Calculated properties

1. MgBeGe2As4 in I-4: GGA-PBEsol volume of the unit cell (16 atoms) 352.4 Å³
2. Co4Ag3 in I4/mmm: GGA-PBEsol volume of the unit cell (14 atoms) 184.9 Å³
3. CdMg4O5 in I-4m2: PET-OMat-S (machine-learned potential) volume of the unit cell 262.6 Å³, number of formula units Z 2
4. Nb: LDA volume of the unit cell 34.21 Å³, number of atoms in the cell 2
5. spinel Sn3N4 in Fd-3m: SevenNet-l3i5 (machine-learned potential) volume of the unit cell 764.4 Å³, number of formula units Z 8, volume per atom 13.65 Å³
6. KNbF6 in Fm-3m: N12 volume of the unit cell (32 atoms) 747.2 Å³
7. RbCrF3 in C2/m: GGA-PBEsol volume of the unit cell 354.7 Å³, number of atoms in the cell 20, volume per atom 17.73 Å³
8. RbAgO2 in Cmcm: r²SCAN volume of the unit cell (16 atoms) 338.6 Å³, volume per atom 21.16 Å³
9. Ti3AlC2 MAX phase: r²SCAN volume of the unit cell 151.9 Å³, number of atoms in the cell 12
10. YCoGa5 in P4/mmm: GGA-PBE volume of the unit cell (Z = 1) 122.3 Å³
11. Sr2NiAuAl4 in Pm: r²SCAN volume of the unit cell 176.4 Å³, number of formula units Z 1
12. TiMnIr2 in Fm-3m: r²SCAN volume of the unit cell 231.7 Å³, number of formula units Z 4, volume per atom 14.48 Å³
13. Mo2AlN in P6_3/mmc: PET-OMat-S (machine-learned potential) volume of the unit cell (8 atoms) 102.8 Å³
14. MnRu in Amm2: LDA volume of the unit cell (Z = 2) 46.82 Å³
15. HfTiC2 in P4/mmm: PET-MAD-S 1.6 (machine-learned potential) volume of the unit cell 45.73 Å³, number of atoms in the cell 4, volume per atom 11.43 Å³
16. ZnSiN2 in P3m1: GGA-PBEsol volume of the unit cell (4 atoms) 41.80 Å³
17. SrCaIr4Ge4 in Cmmm: r²SCAN volume of the unit cell 368.9 Å³, number of atoms in the cell 20, volume per atom 18.45 Å³
18. Pt3Zn3Ga2 in Pm: PET-OMat-S (machine-learned potential) volume of the unit cell 121.9 Å³, number of atoms in the cell 8
19. Zn2Al2SiGeO8F2 in C2: SevenNet-0+D3(BJ) (machine-learned potential) volume of the unit cell 331.7 Å³, number of formula units Z 2, volume per atom 10.37 Å³
20. Hf3NbZn8 in R3m: r²SCAN volume of the unit cell (hexagonal axes, Z = 3) 567.4 Å³, volume per atom 15.76 Å³
21. AgTiCl6 in P2_1: r2SCAN+U volume of the unit cell 526.2 Å³, number of atoms in the cell 16
22. Bi2S3 in R-3m: r2SCAN+rVV10 volume of the unit cell (hexagonal axes, 15 atoms) 392.6 Å³, volume per atom 26.17 Å³
23. Ni3AuIn2 in P6/mmm: PET-OMat-S (machine-learned potential) volume of the unit cell 103.2 Å³, number of formula units Z 1
24. Zr4N in Cmce: r²SCAN volume of the unit cell 390.6 Å³, number of formula units Z 4